DFT results

With r2SCAN, we obtain for SrCaAuAl (space group Amm2) an electronic DOS in a window of about ±0.2 eV centered on the Fermi energy of 0.805 states/eV per atom, a mean magnitude of the group velocity on the Fermi surface of 4.344 10⁵ m/s, an orientationally averaged unscreened plasma frequency of 4.309 eV and a (ρλ)_avg over directions of 14.13 10⁻¹⁶ Ω m². Calculations on ZrIr2Si2 (space group I4/mmm) with MS1 yield an electronic DOS in a window of about ±0.2 eV centered on the Fermi energy of 0.330 states/eV per atom. Calculations on TaAu (space group P4/mmm) (at the lattice parameters of TaPt) with HSE06 yield an electronic DOS in a window of about ±0.2 eV centered on the Fermi energy of 0.504 states/eV per atom and a mean magnitude of the group velocity on the Fermi surface of 8.023 10⁵ m/s. Calculations on CaBe2Ge2-type YIr2Si2 (+1.2% uniaxial deformation along [001]) with r2SCAN yield an electronic DOS in a window of about ±0.2 eV centered on the Fermi energy of 0.480 states/eV per atom, a strain energy per atom of 1.237 meV per atom and a uniaxial normal stress (compression negative) of 2.137 GPa. With HSE06, we obtain for LaHg3Al (space group I4mm) (-0.5% (001) biaxial strain) an electronic DOS in a window of about ±0.2 eV centered on the Fermi energy of 0.342 states/eV per atom. With OFR2, we obtain for CdHfNbC (space group P2/m) an electronic DOS in a window of about ±0.2 eV centered on the Fermi energy of 0.533 states/eV per atom. With r2SCAN+rVV10, we obtain for a sheet of TaSe2 (two layers, parallel, Se over Se) an electronic DOS in a window of about ±0.2 eV centered on the Fermi energy of 0.548 states/eV per atom. Calculations on Ga3BNAs3 (space group Cm) with r2SCAN yield an electronic DOS in a window of about ±0.2 eV centered on the Fermi energy of 0.055 states/eV per atom. Calculations on ZrNi2Hg3 (space group P6/mmm) with HSE06 yield an electronic DOS in a window of about ±0.2 eV centered on the Fermi energy of 0.518 states/eV per atom. Calculations on ScFe2Ga4 (space group I4/mmm) (at 8 gigapascals) with PBEsol yield an electronic DOS in a window of about ±0.2 eV centered on the Fermi energy of 0.594 states/eV per atom, a spin polarisation near the Fermi level of -3.20 %, a max. atomic spin moment ms of 1.611 μB, a magnetocrystalline anisotropy energy E_MCA (positive favors an easy axis) of -0.098 meV per atom, a K_MCA (> 0 for an easy axis) of -1.177 MJ/m³ and an orbital moment of the most magnetic element of 0.036 μB. Calculations on HfNiAl (space group P-62m) (-3.6% uniaxial deformation along [1-100]) with LDA yield an electronic DOS in a window of about ±0.2 eV centered on the Fermi energy of 0.528 states/eV per atom. With r2SCAN, we obtain for Ti4WCu3 (space group P4/mmm) (-4.5% (100) biaxial strain) an electronic DOS in a window of about ±0.2 eV centered on the Fermi energy of 0.967 states/eV per atom, a spin polarisation near the Fermi level of 11.25 %, a max. atomic spin moment ms of 0.734 μB, a strain energy per atom of 28.95 meV per atom and an average in-plane stress (tensile positive) of -5.397 GPa. Calculations on Pt2Pd5 (space group C2/m) with r2SCAN yield an electronic DOS in a window of about ±0.2 eV centered on the Fermi energy of 1.884 states/eV per atom. Calculations on Sc4SnBiTe2 (space group P2/m) with r2SCAN yield an electronic DOS in a window of about ±0.2 eV centered on the Fermi energy of 0.337 states/eV per atom. With HSE12s, we obtain for CrCoPt2 (space group P4/mmm) (+3% (001) biaxial strain) (remark: doubtful: it relaxed to a cell whose proportions differ from the given one's by over 8%) an electronic DOS in a window of about ±0.2 eV centered on the Fermi energy of 0.709 states/eV per atom, a spin polarisation near the Fermi level of -0.05 %, a max. atomic spin moment ms of 3.778 μB, a strain energy per atom of 173.2 meV per atom and an average in-plane stress (tensile positive) of 5.290 GPa. With HSE06, we obtain for a (110) thin film of Mg3PdZn (about 9 Å thick, orientation given in the ordered crystal's axes, with cadmium in place of the outermost magnesium) an electronic DOS in a window of about ±0.2 eV centered on the Fermi energy of 0.373 states/eV per atom.